We ran r2SCAN+U on In$_{2}$CrF$_{6}$ in P$\bar{1}$, no. 2 (absolute temperature 300 K) and found that its median free path (heat carriers) is 7.0 nm, its median speed (heat carriers) is 2.0 km/s and its median lifetime (heat carriers) is 3.4 ps. When NaMgAs in P4/nmm, no. 129 (absolute temperature 300 K) is calculated with r²SCAN, the median free path (heat carriers) is 7.9 nm, the median speed (heat carriers) is 2.5 km/s and the median lifetime (heat carriers) is 3.2 ps. When Be$_{2}$Si$_{2}$As$_{3}$P in C2, no. 5 (absolute temperature 600 K) is calculated with r²SCAN, the median free path (heat carriers) is 250 nm, the median speed (heat carriers) is 3.5 km/s and the median lifetime (heat carriers) is 65 ps. We ran r²SCAN on gasparite-(La) (LaAsO$_{4}$) (absolute temperature 600 K) and found that its median free path (heat carriers) is 5.7 nm, its median speed (heat carriers) is 2.4 km/s and its median lifetime (heat carriers) is 2.2 ps.